DFT results

In experiments on Ni2Si (orthorhombic Pbnm, Pnma), the bulk modulus is 147 GPa (x-ray diffraction). r2SCAN predicts that dinickel silicide (Ni2Si) [P-62m] has a bulk modulus of 216 GPa.
r²SCAN+U gives gadolinium iron borate (GdFe3(BO3)4) [P3121] a mean spins with what they induce (Gd) of 7 μB.
r²SCAN+U predicts that CaMg6NiO8 [P4/mmm] has a mean electron mass of 3.10 electron masses.
r2SCAN predicts that K(HF)2(AsF6) [C2/m] has a quadrupole coupling size (As) of 12.7 MHz, a highest NQR line (As) of 7.03 MHz, a field gradient Vzz (H) of 3.76 ×10²¹ V/m², a field gradient's asymmetry (H) of 0.00, a quadrupole coupling size (H) of 0.260 MHz and a highest NQR line (H) of 0.195 MHz.
r2SCAN predicts that Sc3Ag2Zn [P4/mmm] has an elastic constant C33 of 115.1 GPa, an elastic constant C44 of 55.88 GPa, a Poisson's ratio (Hill average) of 0.302, a longitudinal speed of sound in a polycrystal of 4.842 km/s, a transverse speed of sound in a polycrystal of 2.579 km/s and an elastic Debye temperature of 319.1 K.
HSE06 predicts that AuAlTe2 [Ibam] has a calculated band gap of 1.41 eV.
r²SCAN+rVV10 gives Sr2ZnBiP [P21/m] (at T = 300 K) a lattice thermal conductivity (a) of 1.3 W/(m K), a lattice thermal conductivity (b) of 3.0 W/(m K) and a lattice thermal conductivity (c) of 1.1 W/(m K).
r²SCAN+rVV10 predicts that Na8SnSb4 [Fd-3m] has a gap slope with pressure of -9.7 meV/GPa, a calculated gap slope with log volume of 0.21 eV, a calculated least direct gap slope with log volume of 0.31 eV and a hydrostatic bulk modulus of 21.6 GPa.
r2SCAN predicts that Zr6SiTe2 [P-62m] has a volume of 21.6 Å³ per atom.
r2SCAN predicts that Mn2V3O8 [C2/m] has a shear modulus of 52 GPa and a Young's modulus of 141 GPa.
the study of a defect in DD-RSH-CAM (with r²SCAN+rVV10's lattice and size correction) predicts that a H_i center in orthorhombic silicon diphosphide [Pbam] has a defect's acceptor level by DD-RSH-CAM, above the valence-band top of 1.47 eV, a defect's deepest level by DD-RSH-CAM, from the nearer band edge of 0.49 eV, an interstitial hydrogen's donor level below the conduction-band bottom, by DD-RSH-CAM of 0.49 eV and a formation energy of interstitial H⁺ at the valence-band top, from H2 gas, by DD-RSH-CAM of 0.11 eV.
HSE06 gives La2NiPt3P4 [P-4m2] a calculated band gap with spin-orbit coupling of 0.00 eV.